| compound | symmetry | system | theory | remark | result |
|---|---|---|---|---|---|
| monoclinic HfZrO4(001) on top of Ni(100) | - | - | r2SCAN+rVV10 | this method missed its lab check | static permittivity of the film along the normal 19.8 |
| Pu2Tc2Ge2C | C2/m | - | r2SCAN | - | magnetic moment 0.00 μB per atom |
| Ge7S5Se2 | R-3m | - | PET-OMat-S (machine-learned potential) | - | volume 20.8 Å³ per atom |
| Ba2CuTe2F2 | P-4m2 | - | r2SCAN+rVV10 | metallic, and in good metals electrons carry most of the heat | bulk over shear modulus 2.04; longitudinal sound speed 3.68 km/s; transverse sound speed 2.01 km/s; mean sound speed 2.24 km/s; Debye temperature 228 K; minimum lattice thermal conductivity 0.50 W/(m K) |
| Ge2TeS | P21/m | - | r2SCAN+SOC | - | valence spin splitting 0.00 meV; valence spin splitting coefficient α 0.00 eV Å; conduction spin splitting 0.00 meV; conduction spin splitting coefficient α 0.00 eV Å |
| Sr2Ca2Bi2O | I4/mmm | electrons | HSE06+SOC | - | highest power factor over relaxation time (300 K) 2.6 ×10¹⁰ W/(m K² s); highest power factor over relaxation time (900 K) 18 ×10¹⁰ W/(m K² s) |
| Th4Ir7Cu | R-3m | (10-17) slab | r2SCAN | - | work function 3.42 eV |
| HfZrRhPd | F-43m | - | r2SCAN | - | formation energy -0.71 eV per atom |
| magnesium boron nitride | P63/m | external pressure of 12 GPa | rev-vdW-DF2 | - | theoretical band gap 2.49 eV |
| FrTlIBr | P2/m | - | PET-MAD-S 1.6 (machine-learned potential) | doubtful: it relaxed to a cell whose proportions differ from the given one's by over 8% | transverse speed of sound in a polycrystal 0.882 km/s; elastic Debye temperature 81.25 K |
| Mg2Pt | I4/mcm | (110) slab, 2 Mg termination above Mg | r2SCAN | - | work function 3.64 eV |
| Ca2Mg3Rh | R-3m | - | r2SCAN | - | absorption of a small sphere in water (400 to 700 nm) 22 μm²/μm³; absorption of a small sphere in water (700 to 1350 nm) 5.6 μm²/μm³ |
| C14H13NOS | P21 | - | r2SCAN+rVV10 | - | quadrupole coupling size (N) 3.38 MHz; highest NQR line (N) 2.74 MHz; field gradient Vzz (S) -28.3 ×10²¹ V/m²; field gradient's asymmetry (S) 0.68; quadrupole coupling size (S) 47.4 MHz; highest NQR line (S) 25.5 MHz |
| BaFe8As4 | I4/m | - | r2SCAN | metallic, and in good metals electrons carry most of the heat | bulk over shear modulus 2.18; longitudinal sound speed 4.55 km/s; transverse sound speed 2.43 km/s; mean sound speed 2.71 km/s; Debye temperature 318 K; minimum lattice thermal conductivity 0.81 W/(m K) |
| Heusler Co2VSi | - | - | r2SCAN | - | shear modulus 110 GPa; Young's modulus 287 GPa |
| AlO(NO3) | P21/c | - | r2SCAN+rVV10 | - | formation energy -1.53 eV per atom |
| Ba2GaO3Br | P4/nmm | - | PBEsol | - | hole mass (harmonic mean over directions) 1.828 m_e |
| La3Au2Zn | Cmmm | - | r2SCAN | - | permittivity at 633 nm (ε1) -6.1; permittivity at 633 nm (ε2) 19 |
| GaAlF6 | R-3 | - | r2SCAN | - | field gradient Vzz (Ga) -0.37 ×10²¹ V/m²; field gradient's asymmetry (Ga) 0.00; quadrupole coupling size (Ga) 1.54 MHz; highest NQR line (Ga) 0.768 MHz; field gradient Vzz (Al) -0.112 ×10²¹ V/m²; field gradient's asymmetry (Al) 0.00 |
| BaAuAlGe2 | I4mm | - | r2SCAN | - | volume 22.7 Å³ per atom |
| Ag2ZnBr4 | I-42m | - | r2SCAN+rVV10 | - | electrons per atom (filled shells, Ag 4d) 9.9; band centre from the valence band top (filled shells, Ag 4d) -2.13 eV; electrons per atom (filled shells, Zn 3d) 10; band centre from the valence band top (filled shells, Zn 3d) -6.26 eV; electrons per atom (filled shells, Br 4p) 5.6; band centre from the valence band top (filled shells, Br 4p) -2.49 eV |
| Sc2Te3 | Fddd | - | r2SCAN+SOC | The undoped crystal's own electrons and holes change the coefficient by 10 μV/K or more up to 10¹⁹ per cm³ at 300 K, up to 10²⁰ at 600 K and up to 10²⁰ at 900 K, and the second set's often at heavier doping and lower temperature too. Those values, of which some even have their sign reversed, hang on the overlap, and on giving electrons and holes the same relaxation time. r2SCAN can close a real gap. HSE06 gives these bands a gap of 0.26 eV | undoped conductivity over relaxation time (a, 300 K) 2.6 ×10¹⁸ per Ω m s; undoped conductivity over relaxation time (a, 600 K) 5.8 ×10¹⁸ per Ω m s; undoped conductivity over relaxation time (a, 900 K) 9.7 ×10¹⁸ per Ω m s; undoped conductivity over relaxation time (b, 300 K) 2.5 ×10¹⁸ per Ω m s; undoped conductivity over relaxation time (b, 600 K) 5.6 ×10¹⁸ per Ω m s; undoped conductivity over relaxation time (b, 900 K) 9.3 ×10¹⁸ per Ω m s |
| Mn2GeS4 | I-42m | on the lattice of Mn2GeSe4 | PBEsol | - | magnetic moment 0.00 μB per atom |
| rubidium hexafluorostannate | P-3m1 | - | r2SCAN | - | field gradient Vzz (F) 10.8 ×10²¹ V/m²; field gradient's asymmetry (F) 0.09 |